Computed values

| crystal | space group | system | theory | remark | result |
|---|---|---|---|---|---|
| BBiO3 | P21/c | Be(B), in the growth environment that most promotes this defect | r2SCAN with HSE06 band edges | further charges may be stable | formation energy with the Fermi level at midgap 0.16 eV |
| Sr3CaAl8 | P3m1 | - | r2SCAN | - | DOS(E_F) 0.48 per eV per atom |
| BiMgZnO4 | Imma | - | r2SCAN | - | magnetic moment 0.00 Bohr magnetons per atom |
| Al2Au2InNiTi3 | Amm2 | - | r2SCAN | - | formation energy per atom -0.48 eV/atom |
| MgSc3Zn | - | (010)-cut slab, ~10 Å thick ({001} of the parent tetragonal lattice), outermost Sc replaced by Li | HSE06 | doubtful | vacuum work function 3.15 eV |
| RhTi2V | P4/mmm | - | r2SCAN | - | largest sphere-integrated spin magnetic moment 1.51 μ_B |
| CrMnTa | Imma | - | r2SCAN | - | mean Bader atomic volume of tantalum 15.5 Å³; mean Bader atomic volume of chromium 12.5 Å³; mean Bader atomic volume of manganese 13.1 Å³ |
| melt-quenched amorphous Ta0.4Ba0.31Ti0.17Ge0.12O1.89 | - | - | r2SCAN+rVV10 | a learned potential made the glass | harmonic specific heat at 500 K 0.396 J/g·K; harmonic specific heat at 600 K 0.409 J/g·K |
| BMn2O4 | P21/c | - | r2SCAN+U | - | mean atoms-in-molecules (AIM) charge on Mn 1.71 e; mean atoms-in-molecules (AIM) charge on B 2.41 e; mean atoms-in-molecules (AIM) charge on O -1.46 e |
| F2ILiO2 | Cmcm | - | r2SCAN | - | E above hull 0.0 meV atom⁻¹; crystal binding energy relative to isolated atoms 3.22 eV/atom; ρ 4.26 g/cm^3; SOC-corrected formation energy -1.500 eV/atom |
| Sc3BeC2H2F | P63mc | - | r2SCAN | - | ρ 3.33 g/cm^3; formation energy with respect to competing phases 46 meV atom⁻¹; crystal binding energy relative to isolated atoms 5.24 eV/atom |
| AuTe6V2 | C2/m | - | r2SCAN+rVV10 | - | shear modulus 22.7 GPa; Young modulus 57.3 GPa; Poisson's ratio 0.26; ρ 7.42 g/cm^3; bulk modulus under hydrostatic loading 39.9 GPa; universal anisotropy index (5G_V/G_R + K_V/K_R − 6) 0.79 |